DFT results

C7H15N3O6 (No. 1) by r2SCAN+rVV10 → formation energy relative to the convex hull 120 meV per atom, E_coh 4.47 eV/atom, density ρ 1.57 g/cm3
β-gallium oxide (No. 12), substitutional aluminum impurity at the gallium site paired with a substitutional carbon impurity at the oxygen site (Al(Ga)–C(O)) by PBE0 → Eb (Al(Ga)⁰ + C(O)⁰ → (Al(Ga)-C(O))⁰, positive if bound) -0.51 eV, Eb (Al(Ga)⁰ + C(O)⁻ → (Al(Ga)-C(O))⁻, positive if bound) -0.58 eV, Eb (Al(Ga)⁰ + C(O)²⁻ → (Al(Ga)-C(O))²⁻, positive if bound) -0.54 eV
A15 IrTi3 by SevenNet-l3i5 (machine-learned potential) → lowest zone-center optical phonon frequency (negative if imaginary) 89.85 cm⁻¹
SrGa0.4Al3.6O7 (No. 15), random solid solution by DFT-r2SCAN → mean nearest-neighbor Ga–O bond distance 1.84 angstrom, mean nearest-neighbor Al–O bond distance 1.76 angstrom
Al3GaP3Sb (No. 8), under 2 GPa by DFT-PBEsol → volume per atom 21.8 Å3/atom
NbSn6OF15 (No. 9) by DFT-r2SCAN → formation energy relative to the convex hull 0.0 meV per atom, E_coh 4.43 eV/atom, density ρ 4.52 g/cm3, spin-orbit-corrected formation energy per atom -2.591 eV/atom
SnTiAg2S4 (No. 31) by DFT-r2SCAN → K/μ 4.61, vl 3.42 km/s, transverse acoustic velocity 1.40 km/s, average speed of sound 1.59 km/s, θD 164 K, minimum lattice thermal conductivity 0.42 W/m·K
Mg4MnSTe4 (I-4), (100) surface, 19.7 Å film by DFT-HSE06 → surface ionisation energy 5.68 eV
Sn2NiTi8 (No. 8) by DFT-r2SCAN → DOS at EF with SOC 0.48 per eV per atom
CuYBN (No. 129) by DFT-r2SCAN → bulk modulus B 170 GPa
ZnCdTlCl5 (No. 15) by r2SCAN+rVV10 → formation energy relative to the convex hull 26 meV per atom, E_coh 2.86 eV/atom, density ρ 4.34 g/cm3, spin-orbit-corrected formation energy per atom -1.346 eV/atom
orthorhombic calcium bismuth tantalate, missing calcium atom (v(Ca)), Δμ at the growth limit of lowest defect ΔHf by r2SCAN with HSE06 band edges → energy of defect formation with the Fermi level at the gap centre 0.60 eV
Cmc21 Zn2PN3(100) on R-3m CdCN2(01-12) by r2SCAN+rVV10 → work of separation W_sep 0.847 J/m2, minimum distance across the interface d_min 2.11 angstrom, interface dipole 0.524 eV
MgAs2Se4 (No. 166) by r2SCAN+rVV10 → energy cost of exfoliation per unit area (ΔE_exf) 19.5 meV/Å^2, E_exf 35 meV per atom, ionisation energy of the monolayer 5.54 eV, monolayer electron affinity χ 4.45 eV
Ni3Mg2Si2 (No. 51) by DFT-r2SCAN → ωp 3.44 eV, square root of the mean-square Fermi velocity 4.06 ×10⁵ m/s, bulk resistivity × electron mean free path 18.3 ×10⁻¹⁶ Ω m², ωp,min 2.56 eV, highest plasma frequency ωp in any direction 3.95 eV, resistivity × MFP along the best axis 14.7 ×10⁻¹⁶ Ω m²
SrLiP (No. 187), biaxial ε∥ = +2.4%, (11-20) plane by DFT-PBEsol → lowest zone-center optical phonon frequency (negative if imaginary) 109.6 cm⁻¹